Computed values

With r²SCAN with HSE06 band edges, we obtain for a F substitutional on O in rhombohedral Ba₃Lu₄O₉ (R32, no. 155) (Wyckoff position 18f (0.01, 0.46, 0.44), at the chemical potential limit most favorable to the defect) (remark: further charges may be stable; The perfect crystal gains by a distortion that a defect or a carrier set off in another calculation, so it is probably unstable at 0 K, and these numbers are for the undistorted form) a charge-state +1 formation energy (EF at the VB maximum) of -3.04 eV.
With r²SCAN, we obtain for Fe8Co2Ni (C2/m) an ωp of 6.15 eV, an RMS Fermi velocity of 5.87 ×10⁵ m/s, a resistivity–mean free path product (ρλ) of 10.3 ×10⁻¹⁶ Ω m², a lowest free-carrier plasma energy of 6.05 eV, a highest plasma frequency ωp in any direction of 6.29 eV and a product of resistivity and electron mean free path along the most favourable axis of 9.35 ×10⁻¹⁶ Ω m².
Calculations on hole transport in trigonal Sc₂WO₆ (P321, no. 150) with HSE06 + spin-orbit coupling (remark: The holes are so heavy that they may hop rather than move in bands, which the calculation assumes) yield a S (600 K, doping 1e+18 cm⁻³) of 818 μV K⁻¹, a S (600 K, doping 1e+19 cm⁻³) of 620 μV K⁻¹, a S (600 K, doping 1e+20 cm⁻³) of 422 μV K⁻¹ and a S (600 K, doping 1e+21 cm⁻³) of 224 μV K⁻¹.
Calculations on Ti5Ga (Cmmm) with SevenNet-0 (machine-learned potential) (remark: doubtful: it relaxed to a cell whose proportions differ from the given one's by over 8%) yield a formation enthalpy of -0.26 eV per atom.
With r²SCAN+rVV10, we obtain for C11H13NO (P21) a mean atoms-in-molecules (AIM) charge on C of 0.11 e, a mean atoms-in-molecules (AIM) charge on H of 0.11 e, a mean atoms-in-molecules (AIM) charge on O of -1.27 e and a mean atoms-in-molecules (AIM) charge on N of -1.35 e.
Calculations on Sc2Nb4Al3C3 (C2/c) with r²SCAN yield a C11 of 289 GPa, a C12 of 67.1 GPa, a C13 of 84.1 GPa, a C22 of 290 GPa, a C23 of 81.9 GPa and a C33 of 283 GPa.
With r²SCAN, we obtain for monoclinic Ni₅Si (C2/m, no. 12) a total magnetic moment per atom of 0.28 μ_B/atom.
With r²SCAN+rVV10, we obtain for W(110) on KBr(001) (rock salt structure) (remark: this method failed a lab check: a work of adhesion's change between two substrates) an interfacial work of separation of 0.45 J/m2, a work of adhesion Wad (at most 2γ_metal) of 0.45 J/m2 and a contact angle θ of 152 degrees.
Calculations on a (001) slab of tetragonal Sr₄Bi₂Te (I-42d, no. 122) with r²SCAN yield a surface energy per unit area of 0.59 J/m2.
Calculations on monoclinic Li₃HfV₂S₆ (C2/m, no. 12) with r²SCAN yield a minimum vanadium–sulfur bond distance d_min of 2.44 Å, a minimum hafnium–sulfur bond distance d_min of 2.52 Å and a minimum lithium–sulfur bond distance d_min of 2.55 Å.
With HSE06 with spin-orbit coupling, we obtain for monoclinic Ge₂As₂Te₅ (Cm, no. 8) a HSE06-calculated overall uniaxial share of spin polarisation at the conduction band edge of 91 %, a HSE06 VBM valley splitting of 77 meV and a HSE06 lowest direct band gap minus fundamental band gap, both including spin–orbit coupling of 0.26 eV.
Calculations on tetragonal Ba₃Ga₂O₆ (I4/mmm, no. 139) with HSE yield a lowest optical phonon frequency at Γ (imaginary shown as negative) of 66.06 cm^-1.